At the HSE06 level, rhombohedral Na3Ho3TeS8 (R-3m, #166) (remark: 4f levels left out) shows a calculated minimum vertical gap between the valence and conduction bands of 2.66 eV, a calculated band gap including spin-orbit coupling of 2.38 eV and a calculated SOC-corrected minimum direct gap of 2.60 eV.
According to HSE06, rhombohedral lithium platinum oxide Li8PtO6 (R-3, #148) has a calculated minimum vertical gap between the valence and conduction bands of 4.02 eV, a calculated band gap including spin-orbit coupling of 4.01 eV and a calculated SOC-corrected minimum direct gap of 4.01 eV.
According to PBE0, triclinic Ba7SrCaSi12O15(CN2)6N8 (P1, #1) has a calculated minimum vertical gap between the valence and conduction bands of 5.68 eV, a calculated band gap including spin-orbit coupling of 5.59 eV, a ρ_calc of 3.55 g cm⁻³ and a decomposition energy (negative if stable) of 27 meV per atom.
At the HSE06 level, MgFeBr4 (C2/m) shows a calculated minimum vertical gap between the valence and conduction bands of 3.29 eV.
At the r2SCAN level, SrCu2Se2 (Fddd) shows a calculated minimum vertical gap between the valence and conduction bands of 0.84 eV.
According to HSE06, tetragonal lithium cerium plutonium fluoride Li2CePuF8 (I-4, #82) has a calculated minimum vertical gap between the valence and conduction bands of 3.71 eV.
At the r2SCAN+rVV10 level, monoclinic Na2InSbSe4 (P2/m, #10) shows a calculated minimum vertical gap between the valence and conduction bands of 1.41 eV and a calculated band gap including spin-orbit coupling of 0.60 eV.
According to HSE06, HgTiO3 (P21/c) has a calculated minimum vertical gap between the valence and conduction bands of 3.55 eV and a calculated band gap including spin-orbit coupling of 3.54 eV.
According to HSE06, C24H20FeN10O2 (P-1) has a calculated minimum vertical gap between the valence and conduction bands of 1.91 eV.
According to HSE06, monoclinic sodium silver yttrium fluoride NaAg2YF6 (C2/m, #12) has a calculated minimum vertical gap between the valence and conduction bands of 4.49 eV, a calculated band gap including spin-orbit coupling of 4.26 eV and a calculated SOC-corrected minimum direct gap of 4.39 eV.
According to HSE06, Ba3Sb2 (Fddd) has a calculated minimum vertical gap between the valence and conduction bands of 1.00 eV, a ρ_calc of 3.85 g cm⁻³ and a decomposition energy (negative if stable) of 131 meV per atom.
According to r2SCAN, tetragonal yttrium zirconium oxide Y2Zr8O19 (P-4m2, #115) has a calculated minimum vertical gap between the valence and conduction bands of 2.91 eV. In the lab, Zr0.8Y0.2O1.9 (alloy, Fm-3m) shows an optical gap of 6.0 eV (direct allowed transition fit; aerosol-assisted CVD film, Tauc plot).